| compound | symmetry | functional | computed band gap, with any spin-orbit shift, less the depth of the self-trapped electron's level [eV] |
|---|---|---|---|
| α-zinc orthovanadate | - | derived from HSE06, and from the study of self-trapping (r2SCAN, with the carrier's self-interaction removed), with any spin-orbit correction | 3.00 |
| AlTaO4 | Pbcn | derived from HSE06, and from the study of self-trapping (r2SCAN, with the carrier's self-interaction removed), with any spin-orbit correction | 4.07 |